r2SCAN+rVV10 run on NiAs-type VP (P63/mmc) finished: net spin moment = 0.00 μ_B/atom
optB86b-vdW run on Ge2Se3 (#162) finished: E_exf per unit area = 18.8 meV Å⁻²
r2SCAN meta-GGA run on Fe4MgSc (#216) finished: ω_p = 3.88 eV, root mean square (RMS) electron velocity on the Fermi surface = 3.78 ×10⁵ m/s, ρ_0 × λ = 16.8 ×10⁻¹⁶ Ω m², spin polarization of the current = 65 %
r2SCAN meta-GGA run on Ir4Cu2B3 (Amm2) finished: average QTAIM charge of Ir = -0.30 e, average QTAIM charge of Cu = 0.18 e, average QTAIM charge of B = 0.28 e
r2SCAN meta-GGA run on AuCu3Ti4 (#99) finished: electronic DOS at the Fermi energy = 0.55 per eV per atom
r2SCAN meta-GGA run on GaInPd2Ba (#129) finished: hyperbolic spectral bandwidth Δ(ħω) = 0.00 eV, ⟨ε_2^inter⟩ (800–2500 nm) = 41
r2SCAN meta-GGA run on FeLaSb2 (#51) finished: Fe-site μ_spin magnitude (incl. SOC) = 3.02 μB
r2SCAN with HSE06 band edges run on AlAgGe2O6 (#15), Mg substituting for Al, equilibrated with the crystal's decomposition phases (remark: further charges may be stable) finished: E_form (E_F at midgap) = 0.71 eV
PET-MAD-S 1.6 (machine-learned potential) run on YZnPb (P63/mmc), -2.25% biaxial strain in the (11-20) plane finished: average volume per atom = 23.2 Å3/atom
vdW-DF3-opt2 run on Heusler SnVNi2 (remark: in its own antiferromagnetic order) finished: net spin moment = 0.00 μ_B/atom
r2SCAN with HSE06 band edges run on Au5Sn on diamond(001) (remark: this method failed its lab check) finished: n-type barrier height = 4.64 eV, p-type barrier height = 0.66 eV
r2SCAN+rVV10 run on Pd5PtSe12 (C2/m) finished: 4d-projected electron count per Pd site in the occupied bands = 8.7, centroid of the occupied Pd 4d PDOS (E_F = 0) = -4.25 eV, 5d-projected electron count per Pt site in the occupied bands = 8.4, centroid of the occupied Pt 5d PDOS (E_F = 0) = -4.38 eV, 4p-projected electron count per Se site in the occupied bands = 4.3, centroid of the occupied Se 4p PDOS (E_F = 0) = -3.55 eV